Al7Te8I5 (P1) by r2SCAN+rVV10 -> formation energy -0.60 eV per atom
Cd$_2$UTcO$_8$ (Cmmm) by DFT-r2SCAN -> absolute local spin moment on Tc including SOC 0.46 μB
MnFe2Al3, (101) film, about 8 Å thick ({310} on the underlying cubic axes), with Cd for the outermost Al by DFT-PBEsol -> DOS within ~0.2 eV of E$_F$ 0.926 states/eV per atom, largest atomic spin magnetic moment 3.043 μB
Mn$_2$Pd$_9$Sb (P4/mmm) by DFT-r2SCAN -> mean atomic volume 15.3 Å³/atom
AgCuSe2 (P21/c) by DFT-r2SCAN -> formation energy -0.08 eV per atom
MnTaO$_4$(010) surface (P2/c), terminated by 2 O, with Mn beneath, from the bulk band edges by r2SCAN+U -> CBM depth below vacuum 5.37 eV
Cu2O(SO4) (C2/m) by PBE0 -> formation energy -1.09 eV per atom; vs measured: formation enthalpy -1.213 eV/atom (single crystal, 298 K)
crystalline W$_3$ZrC$_4$/a-ZrO$_2$ gate stack, interfacial oxygen 7 nm⁻² by DFT-r2SCAN (remark: a learned potential made the glass) -> work function of the separated electrode 4.955 eV
BaCuPu$_2$N$_4$ (Cmcm) by DFT-r2SCAN -> calculated energy gap 0.00 eV
Ru$_2$InSn (P4/mmm) by RPA@r2SCAN -> formation energy -0.13 eV per atom
Ti3Co4Sn (P4/mmm), 119Sn Mössbauer spectrum by DFT-r2SCAN -> Sn Mössbauer shift δ (w.r.t. CaSnO$_3$ or SnO$_2$) 1.23 mm/s, Mössbauer quadrupole splitting of tin -0.17 mm/s, electric field gradient V$_{zz}$ at Sn 2.09 ×10²¹ V/m², η$_Q$(Sn) 0.00
Li2TiBr6 (P-31m) by rev-vdW-DF2 -> mean atomic volume 25.2 Å³/atom
Ti$_3$Ta/a-HfO$_2$ gate stack by r2SCAN with HSE06 band edges (remark: a learned potential made the glass; doubtful) -> barrier height Φ$_{Bp}$ 4.315 eV
Ba$_2$ZnSeO$_6$ (Fm-3m), +2.4% [001] uniaxial strain by DFT-HSE06 -> calculated smallest direct gap 1.352 eV, strain-induced change in total energy 1.285 meV/atom, uniaxial stress (tension positive) 1.491 GPa
LiIrSn4 (I4/mcm) by HSE06 with spin–orbit coupling -> intrinsic σ/τ at 300 K 120 ×10¹⁸ per Ω m s, intrinsic σ/τ at 600 K 140 ×10¹⁸ per Ω m s, intrinsic σ/τ at 900 K 150 ×10¹⁸ per Ω m s
Sc$_2$Rh$_3$In$_2$ (R-3m) by DFT-r2SCAN -> mean atomic volume 18.2 Å³/atom